Computed values

r²SCAN+rVV10 with HSE06 band edges predicts that the P6_3/mmc Zn(10-10)/Pnma YScO3(110) interface (remark: this method failed a lab check: a barrier's change between two metals on one substrate) has a barrier height ΦBn of 2.74 eV and a barrier height ΦBp of 3.57 eV. r²SCAN+rVV10 with HSE06 band edges predicts that the P6_3/mmc Ti2GaC(0001)/F-43m BAs(110) interface (remark: this method failed a lab check: a barrier's change between two metals on one substrate) has a barrier height ΦBn of 1.17 eV and a barrier height ΦBp of 0.589 eV.